{"compound": "ZnAlSbTe", "space_group": "R3m, #160", "method": "AK13", "m_h* (harmonic average over directions) [m_e]": 0.269}
{"compound": "Cs2CdCl3I", "space_group": "I4mm, #107", "method": "r²SCAN", "remark": "doubtful: two programs disagree under PBEsol", "m_h* (harmonic average over directions) [m_e]": 2.053}
{"compound": "Na4HgP2", "space_group": "R-3m", "system": "+0.75% uniaxial strain along [0001]", "method": "PBEsol+D3(BJ)", "m_h* (harmonic average over directions) [m_e]": 0.732}
{"compound": "CaAgTeF", "space_group": "P4/nmm", "system": "-0.5% uniaxial strain along [001]", "method": "PBEsol", "remark": "doubtful", "m_h* (harmonic average over directions) [m_e]": 0.417}